Q: What does r²SCAN+SOC give for CrVAsO6 (P42nm)?
A: The orbital magnetic moment of chromium with spins along c is -0.026 μ_B, the orbital magnetic moment of vanadium with spins along c is -0.018 μ_B, the orbital magnetic moment of chromium with spins along the a axis is -0.025 μ_B and the orbital magnetic moment of vanadium with spins along the a axis is -0.015 μ_B.

Q: What does HSE06+SOC give for Ba2GeAs2 (P2_1/c)?
A: The intrinsic Seebeck coefficient at 600 K is -290 uV/K and the intrinsic Seebeck coefficient at 900 K is -239 uV/K.

Q: What does DD-r²SCANH give for KB2AsO6 (R-3)?
A: The calculated VBM–CBM gap is 7.9 eV.

Q: What does r²SCAN give for Cu2P7 (C2/m)?
A: The shear modulus of elasticity is 57.8 GPa, the E is 139 GPa, the Poisson ratio is 0.20, the density is 3.57 g/cm3, the incompressibility K is 77.4 GPa and the A_U is 0.36.

Q: What does HSE give for the P-C pair (PSi–CSi) in 4H-silicon carbide?
A: The total magnetic moment in charge state +1 is 0 μ_B and the total magnetic moment in charge state -1 is 0 μ_B.

Task: estimate the r²SCAN+rVV10 result for ZnLa4Te3 (Cmmm).
Answer: magnetization M 0.0 μB per atom

Q: What does r²SCAN+U shifted to the HSE06 gap give for Cs2UCl4F2 (P-1)?
A: The direct absorption onset at α = 1 μm⁻¹ is 5.43 eV, the calculated excess of the optical onset over the energy gap is 1.80 eV, the direct absorption onset at α = 10 μm⁻¹ is 5.73 eV, the 589 nm absorption coefficient due to k-conserving transitions is 0.00 per μm and the ideal solar cell efficiency for a 0.5 μm thick absorber with direct absorption only is 0.0 %.

Q: What does r²SCAN give for K(O2)4 (P1)?
A: The mean Bader atomic volume of potassium is 20.1 Å^3 and the mean Bader atomic volume of oxygen is 14.7 Å^3.